Computed values

compound  space group  system  theory  remark  result
orthorhombic Hf₅Rh₂In₄  Pbam  -  r²SCAN  -  C44 78.1 GPa; C55 67.5 GPa; C66 61.5 GPa
tetragonal Al₂Sn(BO₃)₂F₂  I4₁/amd  indium-for-tin substitution (In(Sn))  r2SCAN with HSE06 band edges  -  spectral width of the emission at room temperature (e⁻ capture, initial q = 0) 0.71 eV
tetragonal indium monophosphide (InP)  P4₂/mnm  hydrogen interstitial (Hᵢ)  the study of a defect (r2SCAN+rVV10, against HSE06's band edges)  -  mid-gap defect formation energy in the most favourable chemical-potential limit 1.46 eV
monoclinic La₂Ni₃Zn₂  C2/m  -  r²SCAN  -  density of electronic states at εF 0.48 per eV per atom
VSe4  C2/c  -  r2SCAN+rVV10  -  per-axis rms displacement of V atoms from equilibrium at 0 K 0.043 Å; per-axis rms displacement of Se atoms from equilibrium at 0 K 0.047 Å
hexagonal La₃AuAl₃Ge₂  P6̄2m  -  r²SCAN  -  reflectance (λ = 450 nm) 54 %; reflectance (λ = 550 nm) 56 %; reflectance (λ = 633 nm) 54 %; reflectance (λ = 650 nm) 55 %
tetragonal Ca₄GeP₄  P4₂/nmc  phosphorus on the germanium site (P(Ge))  HSE  further charges may be stable  trap level Et − Ev (+/0) 0.78 eV; trap depth Ec − Et (+/0) 0.03 eV
boron subarsenide (B₆As)  -  germanium-for-arsenic substitution (Ge(As)), optimal growth conditions for forming the defect  r2SCAN with HSE06 band edges  further charges may be stable  formation energy (EF = Eg/2) -0.04 eV
orthorhombic Zn₂NI  Pnma  -  r²SCAN  -  mean on-site force constant Φii of Zn 157 N/m; mean on-site force constant Φii of N 287 N/m; mean on-site force constant Φii of I 49 N/m
ammonium chloride phase III  -  -  r²SCAN  -  elastic stiffness coefficient c11 45.9 GPa; elastic stiffness coefficient c33 45.9 GPa; elastic stiffness coefficient c44 13.6 GPa
monoclinic Zr₂Se₃S₃  Pm  -  r2SCAN+rVV10 and r2SCAN  -  electron polaron coupling constant α 0.573; stabilisation energy of the electron polaron 18 meV; electron-polaron mass m_pol 0.85 m0; Fröhlich coupling constant α for holes 0.499; hole polaron binding energy 16 meV; polaron-renormalized hole effective mass 0.55 m0
orthorhombic Hg₂Co₂O₂(SO₄)₂·H₂O  Pbcm  -  r2SCAN+U  -  average Bader volume of Hg 21.2 Å3; average Bader volume of Co 9.3 Å3; average Bader volume of H 1.5 Å3; average Bader volume of S 3.5 Å3; average Bader volume of O 14.0 Å3